Calculated properties

When CuSnOS (space group P4/nmm) is calculated with rev-vdW-DF2, the conventional cell volume (8 atoms) is 159.1 Å³. When V2MoRh (space group Fm-3m) is calculated with vdW-DF2, the unit cell volume (16 atoms) is 240.9 Å³. When the Pd-In-Bi compound Pd2In2Bi (space group P4/mbm) is calculated with r²SCAN, the volume of the conventional unit cell is 203.8 Å³ and the number of formula units Z is 2. When C15 Laves phase BaPd2 (space group Fd-3m) is calculated with PBE, the unit cell volume is 534.1 Å³, the number of formula units Z is 8 and the volume per atom is 22.25 Å³. We ran r²SCAN on EuPdIn2 (space group Cmcm) and found that its unit cell volume is 377.3 Å³ and its number of atoms in the cell is 16. We ran SevenNet-l3i5+D3(BJ) (machine-learned potential) on CaBaZr2O6 (space group P4/mmm) and found that its unit cell volume (10 atoms) is 146.7 Å³. We ran r²SCAN on lanthanum nickel silicide (La2Ni2Si) (space group Immm) and found that its volume of the conventional unit cell is 200.0 Å³, its number of atoms in the cell is 10 and its volume per atom is 20.00 Å³. We ran MS-PBEl on SrCaAu2Zn (space group Imm2) and found that its volume of the unit cell (Z = 2) is 249.4 Å³. We ran SG4 on InGa4P4Sb (space group R3m) and found that its volume of the unit cell (hexagonal axes) is 676.6 Å³ and its number of formula units Z is 3. When In4AsSb3 (space group P3m1) is calculated with PBEsol, the unit-cell volume is 263.9 Å³, the number of formula units Z is 1 and the volume per atom is 32.99 Å³. When zirconium nitride (Zr4N5) (space group I4/m) is calculated with PET-OMAD-S (machine-learned potential), the unit cell volume (18 atoms) is 230.4 Å³. We ran r²SCAN on Ni6IrZn (space group P4/mmm) and found that its unit cell volume is 90.64 Å³ and its number of atoms in the cell is 8. We ran LAK on B11 TiAg (space group P4/nmm) and found that its cell volume V (4 atoms) is 72.00 Å³. We ran r²SCAN on Na2CS3 (space group P-62m) and found that its unit cell volume (Z = 1) is 125.0 Å³. When scandium chromium carbide (Sc3CrC4) (space group Immm) is calculated with r²SCAN, the conventional cell volume is 184.6 Å³, the number of formula units Z is 2 and the volume per atom is 11.54 Å³. When CaIn2O4 (space group P4122) is calculated with r²SCAN, the unit cell volume (28 atoms) is 391.4 Å³.